First-principles data

When TlI-type SnS is calculated with r2SCAN+rVV10 shifted to the HSE06 gap, the calculated onset above band gap is 0.61 eV, the onset of direct absorption at 10 per μm is 1.69 eV, the direct absorption at 589 nm is 30 per μm and the efficiency of an ideal solar cell 0.5 μm thick by direct absorption is 10.7 %. When monoclinic lanthanum silver silicide (La2AgSi2) [C2/m] is calculated with r²SCAN, the elastic constant (C44) is 49.6 GPa, the elastic constant (C55) is 36.9 GPa, the elastic constant (C66) is 42.6 GPa, the elastic constant (C15) is -9.6 GPa, the elastic constant (C25) is -0.9 GPa and the elastic constant (C35) is -15.7 GPa. We ran r2SCAN+rVV10 on Sb-121 Moessbauer spectrometry of orthorhombic rubidium potassium indium antimonide (Rb2KInSb2) [Ibam] and found that its isomer shift against InSb (Sb) is 0.46 mm/s, its quadrupole coupling (Sb) is 11.53 mm/s, its field gradient Vzz (Sb) is -26.3 ×10²¹ V/m² and its field gradient's asymmetry (Sb) is 0.14. When trigonal rubidium silver niobium bromide (RbAgNbBr6) [P-31c] is calculated with r2SCAN+rVV10, the energy above hull is 80 meV/atom, the cohesive energy is 3.26 eV/atom and the density is 4.13 g/cm³. When a native O interstitial in monoclinic Y(SeO3)F [P21/m] (under the most favorable growth conditions for the defect) is calculated with r2SCAN with HSE06 band edges, the formation energy with Fermi level at valence band top (charge +1) is 1.76 eV, the formation energy with Fermi level at valence band top (charge -1) is 4.27 eV and the formation energy with Fermi level at valence band top (charge -2) is 7.45 eV. When Ca2Os2I [P63/mmc] is calculated with r2SCAN+rVV10, the quadrupole coupling size (I) is 131 MHz and the highest NQR line (I) is 39.4 MHz. We ran r²SCAN on CaN2 [I4/mmm] and found that its volume is 13 Å³/atom. We ran HSE06 with spin–orbit coupling on electrons in Sn2O(CN2) [Pccn] and found that its Seebeck coefficient at 900 K (doping 1e+18 per cm³) is -634 μV/K, its Seebeck coefficient at 900 K (doping 1e+19 per cm³) is -436 μV/K, its Seebeck coefficient at 900 K (doping 1e+20 per cm³) is -248 μV/K and its Seebeck coefficient at 900 K (doping 1e+21 per cm³) is -105 μV/K.